{"compound": "YZr₃Ir₂", "space_group": "Pmc2₁", "system": "(010)-oriented surface, terminated by Y over ZrIr", "method": "r²SCAN", "surface energy [J/m²]": 1.41}
{"compound": "YScS₃", "space_group": "R3c", "system": "(0001)-oriented surface", "method": "r²SCAN", "surface energy [J/m²]": 0.56}
{"compound": "Sr₁₇MnCu₁₈P₁₈", "space_group": "P3m1", "system": "(101̄0)-oriented surface", "method": "r²SCAN", "surface energy [J/m²]": 0.81}
{"compound": "BaCd", "space_group": "Pm-3m", "system": "(221) surface", "method": "r2SCAN+rVV10", "surface energy [J/m²]": 0.63}
{"compound": "CoGeTe", "space_group": "P2₁/c", "system": "(001)-oriented surface, spin polarization neglected", "method": "r2SCAN+rVV10", "surface energy [J/m²]": 1.15}
{"compound": "ScO₂ (scandium dioxide)", "space_group": "C2/m", "system": "(010)-oriented surface, 6.7 Å thick film", "method": "PBEsol", "surface energy [J/m²]": 1.43}
{"compound": "Cu₂MgSiSe₃S", "space_group": "Cm", "system": "(010)-oriented surface", "method": "r2SCAN+rVV10", "surface energy [J/m²]": 0.75}
{"compound": "ScP₃O₉ (scandium metaphosphate)", "space_group": "P1̄", "system": "(100)-oriented surface", "method": "r²SCAN", "surface energy [J/m²]": 0.75}
{"compound": "CsK4BaMg8Ga8(NO)F48·2H2O", "space_group": "P1", "system": "(10-1) surface", "method": "r²SCAN", "surface energy [J/m²]": 0.64}
{"compound": "Zr₃Te", "space_group": "I4̄", "system": "(121)-oriented surface", "method": "r²SCAN", "surface energy [J/m²]": 1.36}
{"compound": "ThB₄ (thorium tetraboride)", "space_group": "P4/mbm", "system": "(211)-oriented surface, terminated by B over B and ThB₄", "method": "r²SCAN", "surface energy [J/m²]": 2.01}
{"compound": "Sr₅AgZn₄", "space_group": "P4/mmm", "system": "(101)-oriented surface, 7.5 Å thick film", "method": "SevenNet-l3i5 (machine-learned potential)", "surface energy [J/m²]": 0.34}